DFT results

Q: What does MACE-MPA-0 (machine-learned potential) give for TaSi (space group Pm-3m)?
A: The volume of the unit cell (2 atoms) is 32.06 Å³ and the volume per atom is 16.03 Å³.

Q: What does r2SCAN give for CsBaPaZrO6 (space group F-43m)?
A: The volume of the unit cell is 646.4 Å³ and the number of formula units Z is 4.

Q: What does PBEsol give for HfNiGe2 (space group P4/nmm)?
A: The volume of the unit cell is 123.9 Å³, the number of atoms in the cell is 8 and the volume per atom is 15.48 Å³.

Task: estimate the PBE+D3(BJ) result for Mo2ReS5Se (space group Cm, monoclinic).
Answer: volume of the unit cell (Z = 2) 314.6 Å³